Compound, Symmetry, Theory, Result
beta-MgCl2, P-3m1, PBE+D3(BJ), conventional cell volume (Z = 1) 66.58 Å³
Sr2CuWS6, Fm-3m, DFT (PBE), conventional cell volume 869.2 Å³; number of atoms in the cell 40; volume per atom 21.73 Å³
K2FeO4, Cmcm, PET-OMat-S (machine-learned potential), conventional cell volume 522.6 Å³; number of formula units Z 4
Mn2FeSi, Cmcm, r2SCAN meta-GGA, conventional cell volume 193.6 Å³; number of formula units Z 4
D019 V3Sn, -, PET-OMat-S (machine-learned potential), conventional cell volume (8 atoms) 125.4 Å³; volume per atom 15.68 Å³
SrCdZn2In, Imm2, r2SCAN+SOC, conventional cell volume 235.9 Å³; number of atoms in the cell 10
LiTa2WB6, Amm2, DFT (PBE), conventional cell volume (Z = 2) 192.4 Å³
cubic barium metastannate, -, LAK, conventional cell volume (5 atoms) 72.31 Å³